First-principles data

r²SCAN gives Zr3Ru2RhGa3 (P-62m) a mean interband ε2 from 800 to 2500 nm of 34.
r²SCAN gives GdY7O12 (I212121) a net magnetic moment of 0.35 μB per atom.
GGA-PBEsol predicts that Mg6Te5Se (C2/m) (+1.2% shear strain between [001] and [010]) has a calculated band gap of 0.47 eV.
r²SCAN predicts that GdDyCu2O4 (P-3m1) has a hole mass (in the ab plane) of 3.3 m_e and a hole mass (along c) of 13 m_e.
GGA-PBEsol predicts that CuAuAgIn (P42/mmc) (remark: without LO-TO splitting) has a highest zone-center phonon frequency of 168 cm⁻¹.
r²SCAN predicts that Ce3Ru4Ge13 (P42mc) has a mean Bader basin volume (Ce) of 19.3 Å³, a mean Bader basin volume (Ru) of 17.9 Å³ and a mean Bader basin volume (Ge) of 18.5 Å³.
r²SCAN predicts that CaPdSi (P21/c) (remark: without LO-TO splitting) has a highest zone-center phonon frequency of 378 cm⁻¹.
r²SCAN gives La2Y3Si4 (P21/c) a resistivity times mean free path along worst axis of 49.2 ×10⁻¹⁶ Ω m² and a spin polarisation of current of 34 %.
r²SCAN predicts that VFe6Si (P4/mmm) has a density of 7.43 g/cm³.
r2SCAN+U+rVV10 gives LiTl2MoCl6 (R-3m) an energy above hull of 0.0 meV/atom, a density of 4.91 g/cm³ and a formation energy with spin-orbit coupling of -1.389 eV/atom.
r²SCAN predicts that Nb6BiSb (Pm-3) has a unscreened plasma energy of free electrons of 2.30 eV, a lowest plasmon of 19.84 eV, a sunlight absorbed by an opaque piece of 40 %, a daylight through a 10 nm film of 14 % and a mean interband ε2 from 800 to 2500 nm of 49.
r2SCAN+rVV10 predicts that CrSiTe3 (R-3) has an electrons per atom (filled shells, Cr 3d) of 4.8, a band centre from the valence band top (filled shells, Cr 3d) of -1.99 eV, an electrons per atom (filled shells, Si 3p) of 2.6, an electrons per atom (filled shells, Te 5s) of 1.8, a band centre from the valence band top (filled shells, Te 5s) of -10.98 eV and an electrons per atom (filled shells, Te 5p) of 4.3.
r2SCAN+U+rVV10 shifted to the HSE06 gap predicts that Mg2NiCl6 (C2/m) has a refractive index at long wavelengths of 1.76, an electronic permittivity of 3.11, a refractive index at 589 nm of 1.79, a birefringence at long wavelengths of 0.041, a birefringence at 589 nm of 0.045 and a Abbe number of 42.
r2SCAN+rVV10 predicts that KEuVSe4 (P21/m) has an energy above hull of 6 meV/atom, a cohesive energy of 4.14 eV/atom and a density of 4.70 g/cm³.
r²SCAN predicts that HfTiCuAu (P4mm) has a states at the Fermi level per eV per atom of its element (Hf 5d) of 0.56, a states at the Fermi level per eV per atom of its element (Ti 3d) of 0.78, a states at the Fermi level per eV per atom of its element (Cu 3d) of 0.046 and a states at the Fermi level per eV per atom of its element (Au 5d) of 0.052.
DFT-LDA predicts that CsK2AsO4 (I-42m) has an elastic constant C33 of 47.10 GPa, an elastic constant C44 of 8.79 GPa, a Poisson's ratio (Hill average) of 0.382, a longitudinal speed of sound in a polycrystal of 3.855 km/s, a transverse speed of sound in a polycrystal of 1.685 km/s and an elastic Debye temperature of 213.1 K.
r2SCAN with HSE06 band edges predicts that a N_O center in YSc3O6 (P21/m) (on the 2e position, fractional coordinates 0.92, 0.25, 0.59) has a unpaired electrons (charge +3) of 2, a unpaired electrons (charge +2) of 1, a unpaired electrons (charge +1) of 0.00, a unpaired electrons (charge 0) of 1 and a unpaired electrons (charge -1) of 0.00.
r2SCAN+rVV10 gives K2Cu2SeS (Amm2) an electrons per atom (filled shells, K 3p) of 6.0, a band centre from the valence band top (filled shells, K 3p) of -14.11 eV, an electrons per atom (filled shells, Cu 3d) of 9.7, a band centre from the valence band top (filled shells, Cu 3d) of -2.28 eV, an electrons per atom (filled shells, Se 4p) of 5.1 and a band centre from the valence band top (filled shells, Se 4p) of -2.56 eV.
r²SCAN predicts that ZnInGaSe2S2 (P1) (remark: signs depend on the cell's orientation) has an electrons' part of the Pockels coefficient (r41) of -2.72 pm/V, an electrons' part of the Pockels coefficient (r52) of -2.76 pm/V, an electrons' part of the Pockels coefficient (r63) of -2.79 pm/V, an electrons' part of the Pockels coefficient (r43) of -0.30 pm/V, an electrons' part of the Pockels coefficient (r11) of -0.23 pm/V and an electrons' part of the Pockels coefficient (r53) of -0.20 pm/V.
r2SCAN with HSE06's shift gives melt-quenched amorphous HfO2-Al2O3-Ta2O5 (molar ratio 57.1:22.1:20.7) (remark: a learned potential made the glass) a calculated Tauc gap of 5.165 eV and a refractive index at 633 nm of 1.985.
r2SCAN+rVV10 gives Co2Si (001) deposited on Hf2Te (100) a work of separation of 3.07 J/m², a shortest distance across of 2.52 Å and a contact potential of 0.75 eV.
GGA-PBEsol predicts that Cs4Ca4AsPSb2 (Aem2) (P = 4.5 GPa) (remark: doubtful: two programs disagree under PBEsol) has a mean electron effective mass of 0.42 electron masses.
SCAN predicts that A15 V3Ga has a spin moment of V of 1.17 μB.
r²SCAN gives Ti2FeNi (P4/mmm) a resistivity times mean free path along worst axis of 7.88 ×10⁻¹⁶ Ω m² and a spin polarisation of current of 35 %.